formula, space group, functional, remark, total magnetic moment per formula unit [μB]
WFeZn2, P4/mmm, DFT-PBEsol, another spin order may be lower, 2.61
VSn2S3Te2Se, Cm, DFT (LDA), another spin order may be lower, 0.91
Cs2Zn3S4, C222, DFT-r2SCAN, -, 0.00
VSnO4, I41md, r²SCAN+D3(BJ)-ATM, other calculations of this phase find no net moment, 1.00